Computed values

We ran r²SCAN+U on CaNi2O4 (space group I4_1/a) and found that its volume of the unit cell is 317.5 Å³ and its number of atoms in the cell is 28.
We ran DFT-r2SCAN on NiIr2 (space group Pnma) and found that its volume of the unit cell (12 atoms) is 158.0 Å³ and its volume per atom is 13.17 Å³.